* Cu2FeAlO4 in P-3m1: r2SCAN+U unit-cell volume (8 atoms) 84.96 Å³, volume per atom 10.62 Å³
* Ti4S5TeSe2 in Cm: PBEsol unit-cell volume 486.8 Å³, number of formula units Z 2
* HgZn6S7 in R3m: r2SCAN unit-cell volume (hexagonal axes) 855.9 Å³, number of atoms in the cell 42, volume per atom 20.38 Å³
* yttrium dialuminide in P6/mmm: r2SCAN-L unit-cell volume 61.77 Å³, number of formula units Z 1, volume per atom 20.59 Å³